Simulation summary

[r2SCAN+rVV10] Nd7B8C8TeSeS3 [No. 1]: cell volume V (Z = 2) = 826.0 Å³
[r2SCAN+rVV10] Rb2KCdCl5 [Pmm2]: cell volume V (Z = 1) = 289.9 Å³